First-principles data

Ac3Bi2Si (space group C2/m, #12)
functional: r²SCAN
net moment: 0.00 μB per formula unit

Ca8CsGa9O42Si6Ta2Te (space group C2, #5)
functional: GGA-PBEsol
total spin moment: 0.00 μB/formula unit

EuIr4Sm (space group F-43m, #216)
functional: r²SCAN
remark: 4f moments left out
total magnetic moment: 6.29 μB per formula unit

AgCo2O4 (space group C2/m, #12)
functional: r2SCAN+U
magnetic moment per formula unit: 1.00 μB

Fe2GeO5 (space group Cmcm, #63)
functional: r2SCAN+U
magnetic moment per formula unit: 0.00 μB

BiF6Rb (space group R-3, #148)
functional: r2SCAN+rVV10
magnetic moment: 0.00 μB/formula unit

AlGa2Mn3 (space group Cmmm, #65)
functional: HSE
remark: other calculations of this phase find no net moment
total magnetic moment per formula unit: 12.26 μB

Cu2Ge2Np (space group I4/mmm, #139)
functional: GGA-PBEsol
remark: other calculations of this phase find no net moment
net magnetic moment: 3.92 μB per formula unit

MnCu2Al Heusler alloy (space group Fm-3m)
functional: HISS
total magnetic moment per formula unit: 4.36 μB

CoLaNiSn2 (space group P4/nmm, #129)
functional: GGA-PBEsol
remark: another spin order may be lower
net moment per formula unit: 0.52 μB

Rb3Zn2F7 (space group R3m)
functional: r²SCAN
net magnetic moment per formula unit: 0.00 μB

Ca2MnO3 (space group Immm)
functional: optB88-vdW+U
magnetic moment: 0.00 μB/formula unit

Ba2Fe2O5 (space group P4/mmm, #123)
functional: r2SCAN+U
net moment: 0.00 μB per formula unit

CdCr2Te4 (space group Fd-3m)
functional: r²SCAN
magnetic moment per formula unit: 6.00 μB

Ag3SbSe3 (space group R3c, #161)
functional: r2SCAN+rVV10
total magnetic moment: 0.00 μB/formula unit

O6Ta3Y (space group P6_322, #182)
functional: r²SCAN
net moment per formula unit: 0.00 μB